Simulation summary

formula & symmetry & method & Bader partial charge averaged over Pb sites [e] & Bader partial charge averaged over Mg sites [e] & Bader partial charge averaged over Ta sites [e] & Bader partial charge averaged over O sites [e] \\
\hline
trigonal Pb₃MgTa₂O₉ & P-3m1, No. 164 & r²SCAN & 1.44 & 1.77 & 2.99 & -1.34 \\